* monoclinic PdPt₈Al₂ intermetallic (space group C2/m, monoclinic): r²SCAN volume of the conventional unit cell 328.2 Å³, number of atoms in the cell 22
* BaLa2O2 (space group I4/mmm): LDA cell volume (Z = 2) 316.5 Å³, volume per atom 31.65 Å³